Calculated properties

Within TM, CN2TiV2 [I4mm] is found to have a density of states within about 0.2 eV of the Fermi level of 0.550 states/eV per atom.

Within r2SCAN meta-GGA, BCo2Fe [Pnma] (at 300 K) is found to have a frequency below which heat is carried in 100 nm grains (50%) of 122 cm-1 and a frequency below which heat is carried in 100 nm grains (90%) of 219 cm-1.

The Be(B) defect in β-B4CaO7 (site 4b at 0.25 0.82 0.02) was studied in r²SCAN with HSE06 band edges (remark: further charges may be stable), where its transition level above valence band (0/-1) equals 1.77 eV and its transition level below conduction band (0/-1) equals 6.82 eV.

Pd4SnTe [Cmcm] was studied in r2SCAN meta-GGA, where its mean Bader basin volume (Pd) equals 17.3 Å³, its mean Bader basin volume (Sn) equals 15.9 Å³ and its mean Bader basin volume (Te) equals 22.1 Å³.

Br4ITl5 [C2/m] was studied in HSEsol, where its theoretical band gap equals 2.81 eV.

MnO4Sn [I-4m2] was studied in HSE06 hybrid DFT, where its theoretical least direct gap equals 1.14 eV.

Within r2SCAN meta-GGA, Ge3NiRhSc [I4/mmm] is found to have a unscreened plasma energy of free electrons of 3.70 eV, a least unscreened plasma energy over polarisations of 3.25 eV, a lowest plasmon of 17.54 eV, a sunlight absorbed by an opaque piece of 43 %, a daylight through a 10 nm film of 22 % and a width of hyperbolic range of 0.00 eV.

AmCe4O9 [Imm2] was studied in r²SCAN+U, where its volume equals 14.7 Å³ per atom.

BiRhSr3 [C2/m] was studied in r²SCAN+rVV10, where its energy of formation equals -0.57 eV per atom.

Within r2SCAN meta-GGA, GaNbZn2 [P4_2/mmc] is found to have a net moment of 0.00 μB per atom.

Na2AuCoO4 [Cm] (+0.75% biaxial strain in the (100) plane) was studied in r2SCAN meta-GGA, where its net moment equals 0.00 μB per atom.

Within r2SCAN meta-GGA, Ag3Co3Ni2 [Cmmm] is found to have an energy of formation of 0.35 eV per atom.

EuF6V [R-3] was studied in r²SCAN+U, where its resistivity times mean free path along worst axis equals 139 ×10⁻¹⁶ Ω m² and its spin polarisation of current equals 100 %.

Ag2BaGa2 [I4/mmm] was studied in r2SCAN meta-GGA, where its plasma frequency equals 4.34 eV, its rms Fermi velocity equals 6.28 ×10⁵ m/s, its resistivity times mean free path equals 19.1 ×10⁻¹⁶ Ω m², its lowest plasma frequency equals 3.95 eV, its highest plasma frequency equals 5.02 eV and its resistivity times mean free path along best axis equals 16.3 ×10⁻¹⁶ Ω m².

Ir2Ru [Pnma] was studied in HSE06 hybrid DFT, where its theoretical band gap equals 0.00 eV.

Within r2SCAN meta-GGA, Ag2AuCa3 [Cmmm] is found to have a mean Bader charge (Ca) of 1.35 e, a mean Bader charge (Ag) of -1.22 e and a mean Bader charge (Au) of -1.62 e.